First-principles data

We ran r2SCAN on CaLaAgIn [F-43m] and found that its L* is 82, its color coordinate a* is -8, its yellowness (b*) is 5 and its CIELAB chroma C* is 10.

We ran r2SCAN on CaY5Pd6 [Immm] and found that its L* is 77, its color coordinate a* is 6, its yellowness (b*) is 18 and its CIELAB chroma C* is 19.

We ran r2SCAN on CaYCu10 [Pmmm] and found that its L* is 83, its color coordinate a* is 2, its yellowness (b*) is 7 and its CIELAB chroma C* is 8.

We ran r2SCAN on YPdIn2 [Cmcm] and found that its L* is 77, its color coordinate a* is 2, its yellowness (b*) is 1 and its CIELAB chroma C* is 2.

When Sc2Mg3Cu4 [P-3m1] is calculated with r2SCAN, the L* is 78, the color coordinate a* is 4, the yellowness (b*) is 9 and the CIELAB chroma C* is 9.

We ran r2SCAN on TiTa3Cr8 [P3m1] and found that its L* is 83, its color coordinate a* is -1, its yellowness (b*) is -2 and its CIELAB chroma C* is 2.

When LaPtSi3 [I4mm] is calculated with r2SCAN, the L* is 78, the color coordinate a* is -1, the yellowness (b*) is 0.00 and the CIELAB chroma C* is 1.

When Ba2Au6InGa [C2/m] is calculated with r2SCAN, the L* is 82, the color coordinate a* is 0.00, the yellowness (b*) is 5 and the CIELAB chroma C* is 5.

When Ti2Nb2VB6 [Cmmm] is calculated with r2SCAN, the L* is 74, the color coordinate a* is 3, the yellowness (b*) is 2 and the CIELAB chroma C* is 4.

When Ca4Rh7Bi6 [Im-3m] is calculated with r2SCAN, the L* is 79, the color coordinate a* is 0.00, the yellowness (b*) is 5 and the CIELAB chroma C* is 5.

We ran r2SCAN on Cu2Au6Al [P42/mnm] and found that its L* is 84, its color coordinate a* is 8, its yellowness (b*) is 13 and its CIELAB chroma C* is 15.

We ran r²SCAN+rVV10 on Ba2PtAuN [P4/mmm] and found that its L* is 67, its color coordinate a* is 1, its yellowness (b*) is 11 and its CIELAB chroma C* is 11.